compound & symmetry & theory & result \\
\hline
BiGaSeO6 & P-31c & DFT-r2SCAN & unit cell volume 216.4 Å³; number of atoms in the cell 18 \\
InSbTe3 & Cm & r2SCAN+D3(BJ) & unit-cell volume (Z = 2) 324.3 Å³ \\
Al3P2Sb & Imm2 & PBE+D3(BJ) & volume of the unit cell (12 atoms) 274.9 Å³ \\
Pt2Au3 & R-3m & DFT-r2SCAN & volume of the conventional unit cell (hexagonal axes) 247.7 Å³; number of formula units Z 3 \\